Compound, Space group, Case, Theory, Remark, Result
Si16Ta26W58 amorphous alloy, -, -, r²SCAN, a learned potential made the glass, gravimetric density 16.074 g/cc; average coordination number 12.55; mean bond length ⟨d⟩ 2.870 Å; formation energy per atom (E_form) 0.128 eV/atom
15R-silicon carbide, -, "Si-on-C antisite defect (Si_C), site 3a at 0 0 0.05", r²SCAN with HSE06 band edges, -, donor level (0/+) above E_v 0.59 eV; donor level (0/+) below E_c 2.27 eV
Zn2Sr, "Imma, No. 74", on the lattice of SrAl2, r²SCAN, -, intrinsic resistivity at 300 K 68.8 uOhm cm
Cd3Mg2Se5, "I-4m2, No. 119", -, r²SCAN+rVV10, -, per cent change in a-axis length for a unit-cell volume change of 1 per cent 0.32; percentage change in lattice constant c for a volume change of 1% 0.36
SnPdCoTi, "F-43m, No. 216", -, r²SCAN, -, imaginary part of the dielectric constant due to interband transitions at 3 eV 21; imaginary part of the dielectric constant due to interband transitions at 5 eV 11
SrAg2FeF8, P2/m, -, r²SCAN+U, -, average spin moment m_s per Ag site including the moments it induces 0.50 μB; average spin moment m_s per Fe site including the moments it induces 5 μB
Sr3YRhO6, R-3c, holes, HSE06+SOC, "The holes are so heavy that they may hop rather than move in bands, which the calculation assumes", thermoelectric power (TEP) at 600 K with doping of 1e+18 per cubic centimetre 802 uV/K; thermoelectric power (TEP) at 600 K with doping of 1e+19 per cubic centimetre 603 uV/K; thermoelectric power (TEP) at 600 K with doping of 1e+20 per cubic centimetre 405 uV/K; thermoelectric power (TEP) at 600 K with doping of 1e+21 per cubic centimetre 207 uV/K
SnTiS2Se2, "Cm, No. 8", -1.6% uniaxial strain along [010], HISS, -, computed energy gap 0.00 eV